lithium cerium uranium sulfide (Li2CeUS4) (P2/m)
functional: r²SCAN
energy above hull (E_hull): 45 meV per atom
E_coh: 4.94 eV per atom
density of states at the Fermi energy: 0.08 per eV per atom
unrenormalized Sommerfeld coefficient γ0: 1.52 mJ/(mol K²)
density: 4.89 g/cm³
E_form (SOC): -1.879 eV per atom

Ba3Cu2Ag4 (C2/m)
functional: r²SCAN
energy above hull (E_hull): 36 meV per atom
E_coh: 3.00 eV per atom
density of states at the Fermi energy: 0.37 per eV per atom
unrenormalized Sommerfeld coefficient γ0: 7.83 mJ/(mol K²)
density: 6.37 g/cm³